Calculated properties

formula; space group; theory; remark; highest-frequency Γ mode without LO–TO splitting [1/cm]
NbAgNi4; F-43m; optPBE-vdW; without LO-TO splitting; 382
U₂ZrS₅; Pnma, #62; r²SCAN; without LO-TO splitting; 341